Computed values

r2SCAN meta-GGA gives BaMgS2 (Cmcm) a directional harmonic mean hole mass ⟨1/mh*⟩⁻¹ of 0.774 m₀.

r2SCAN meta-GGA predicts that a dilute Cu solute in ThAuSi (P-6m2) (remark: it replaces Au) has a ΔH_soln (at solute saturation) of 0.11 eV and a misfit volume ΔV of -5.7 Å³ per solute atom.

r2SCAN meta-GGA predicts that Y2Co3Ga (P63/mmc) has a hyperbolic bandwidth of 0.00 eV and an absorptive part ε2 of the interband dielectric function averaged from 800 to 2500 nm of 41.

HISS+SOC gives Ba6NaCd2In3 (Immm) ((010) in-plane biaxial strain of +1%) an electronic density of states near the Fermi level (within about 0.4 eV) of 0.709 states/eV per atom, a ΔE vs. the undeformed cell of 0.829 meV per atom and an average in-plane stress (σxx + σyy)/2 (tensile > 0) of 0.284 GPa.

r2SCAN meta-GGA predicts that NbWMo (Fmm2) has a single-crystal elastic constant C44 of 141 GPa, a single-crystal elastic constant C55 of 96.8 GPa and a single-crystal elastic constant C66 of 81.1 GPa.

r2SCAN meta-GGA gives Cu6AuGe2 (Immm) a hyperbolic bandwidth of 0.00 eV and an absorptive part ε2 of the interband dielectric function averaged from 800 to 2500 nm of 50.

r2SCAN+rVV10 predicts that tetragonal Hf2Ge(112) on top of tetragonal Mo5Si3(101) has a work of separation of 4.25 J/m², a minimum distance across the interface d_min of 2.51 Å and a contact potential difference of -1.24 eV.

r2SCAN meta-GGA predicts that the (0001) ordered ScMg0.5Zn1.5 surface (P-3m1) (terminated by a half layer of Mg, with Zn beneath) has a perpendicular relaxation of the outermost magnesium atoms away from the slab's central plane of -0.09 Å.

r2SCAN+U predicts that Tl2V5O13 (I4mm) has a splitting between the top valence band and the next same-spin band of 1.78 eV.

r2SCAN+rVV10 gives Sr4AsP2 (I-42d) a Sr–P nearest-neighbor distance of 3.05 Å and a Sr–As nearest-neighbor distance of 3.11 Å.

r2SCAN+U gives Rb3Mn2Cl2F5 (I4/mmm) a calculated band-gap energy of 4.70 eV.

DFT (PBEsol) gives CoPtSn2 (P-3m1) a magnetization M of 0.00 μB per atom.

r2SCAN meta-GGA gives Rb3Hg2 (Immm) a calculated band-gap energy of 0.00 eV.

r2SCAN+U gives La3Np2O10 (P-1) a magnetic polarization J of 0.16 T.

r2SCAN meta-GGA predicts that vanadium aluminium carbide (R-3m) has an unscreened plasma frequency of 2.80 eV, a root-mean-square Fermi velocity of 2.02 ×10⁵ m/s, an electrical resistivity times electron MFP of 14.2 ×10⁻¹⁶ Ω m², a ħω_p,min of 2.12 eV, a Drude plasma energy (maximum over directions) of 3.09 eV and a resistivity × MFP along the best axis of 11.6 ×10⁻¹⁶ Ω m².

PET-MAD-S 1.6+D3(BJ) (machine-learned potential) gives Al6AsP3Sb2 (P1) (remark: without LO-TO splitting) a maximum zone-center phonon frequency (no LO-TO splitting) of 422 cm⁻¹.

r2SCAN with HSE06 band edges predicts that a N_O center in BaTe2O6 (Cmcm) (Wyckoff 4c, x = 0, y = 0.95, z = 0.25, in the chemical potential limit that most favors the defect) has a formation energy ΔEf with the Fermi level at the center of the bandgap of 3.84 eV.

r2SCAN + SOC gives p-type transport in strontium orthogermanate (Fddd) a Seebeck coefficient (1e+18 cm⁻³ doping, 300 K) of 725 μV K⁻¹, a Seebeck coefficient (1e+19 cm⁻³ doping, 300 K) of 526 μV K⁻¹, a Seebeck coefficient (1e+20 cm⁻³ doping, 300 K) of 330 μV K⁻¹ and a Seebeck coefficient (1e+21 cm⁻³ doping, 300 K) of 140 μV K⁻¹.

r2SCAN meta-GGA predicts that Sr8RhSi2O14 (C2) has a cv at 298 K of 0.454 J/(g K).

r2SCAN + SOC predicts that AuSbO3 (C2/m) (remark: The undoped crystal's own electrons and holes change the coefficient by 10 μV/K or more up to 10²⁰ per cm³ at 300 K, up to 10²⁰ at 600 K and up to 10²¹ at 900 K, and the second set's often at heavier doping and lower temperature too. Those values, of which some even have their sign reversed, hang on the overlap, and on giving electrons and holes the same relaxation time. r2SCAN can close a real gap. HSE06 gives these bands a gap of 0.44 eV) has a Seebeck coefficient S (undoped, DOS scattering, 300 K) of -74 μV K⁻¹, a Seebeck coefficient S (undoped, DOS scattering, 600 K) of -104 μV K⁻¹ and a Seebeck coefficient S (undoped, DOS scattering, 900 K) of -102 μV K⁻¹.

r2SCAN meta-GGA predicts that Hf5SnGe2 (I4/mcm) has a density of states at the Fermi level with spin-orbit coupling of 0.83 per eV per atom.

r2SCAN+U shifted to the HSE06 gap gives MgV4O8 (C2) a n(0) of 2.30, an ε_inf of 5.31, a real refractive index (589 nm) of 3.02, a Δn(λ → ∞) of 0.232, a birefringence value (Δn) at λ = 589 nm of 0.714 and a direct optical absorption onset E_onset at 1 μm⁻¹ of 2.09 eV.

HSE06 hybrid DFT gives Hf4IrAu (P4/mmm) an electronic density of states near the Fermi level (within about 0.4 eV) of 0.394 states/eV per atom.

r2SCAN meta-GGA gives Y2ZrO5 (Pnma) a shear modulus G of 104 GPa, a tensile modulus of 263 GPa, a Poisson's ratio of 0.26, a density of 6.15 g/cc, a modulus of hydrostatic compression of 185 GPa and a universal elastic anisotropy index of 0.08.

r2SCAN+rVV10 gives TlGdSeS (R3m) a Gd-site μ_spin magnitude (incl. SOC) of 6.94 μB.

r2SCAN meta-GGA gives CrRh4 (I4/m) (uniaxial [100] strain of +0.5%) a c-axis lattice parameter of 3.799 Å, a density of 11.26 g/cc, an avg. NN distance rNN of 2.669 Å, a distance from chromium to the closest atom in its first coordination shell of 2.670 Å, a longest Cr bond length in the first coordination shell of 2.690 Å and a strain averaged over the two transverse directions of -0.139 %.

DFT-LDA predicts that C14N2H6SeS (P1) (remark: doubtful: it includes the strain energy of another functional's geometry) has a formation energy of 0.07 eV atom⁻¹.

r2SCAN meta-GGA predicts that barium magnesium tantalum oxide (P-3m1) (300 K) has an a-axis lattice thermal conductivity of a single 100 nm grain of 4.6 W/(m·K), a b-axis κph within one 100 nm crystallite of 4.6 W/(m·K) and a lattice thermal conductivity along the c axis within a single 100 nm grain of 3.8 W/(m·K).

r2SCAN meta-GGA gives the (0001) CeCo3B2 surface (P6/mmm) (terminated by a half layer of CeB2, with 3 Co beneath) a perpendicular relaxation of the outermost cerium atoms away from the slab's central plane of 0.24 Å and a perpendicular relaxation of the outermost boron atoms away from the slab's central plane of -0.36 Å.

Stillinger-Weber (force field) gives wurtzite ZnTe (P63mc) (+0.75% uniaxial strain along [11-20]) a ΔE vs. the undeformed cell of 0.279 meV per atom and a σ (uniaxial, tension positive) of 0.429 GPa.

r2SCAN shifted to the HSE06 gap gives Sr2Cu2ZnO2S2 (I4/mmm) a no(589 nm) of 2.49 and a nc(589 nm) of 2.47.

r2SCAN+rVV10 predicts that In2SeS2 (I41md) has a barycentre of the filled part of the S 3p band referenced to the valence band edge Ev of -2.17 eV.